Formula, Symmetry, Theory, Direct absorption onset at α = 1 μm⁻¹ [eV], Calculated offset of the absorption onset above the band gap [eV], Direct absorption onset at α = 10 μm⁻¹ [eV], 589 nm absorption coefficient due to k-conserving transitions [per μm], Maximum theoretical PV efficiency for a 0.5-micrometer-thick absorber (direct absorption only) [%]
Li1 Na1 Te1, No. 62, r²SCAN+rVV10 shifted to the HSE06 gap, 3.34, 0.11, 4.09, 0.00, 2.1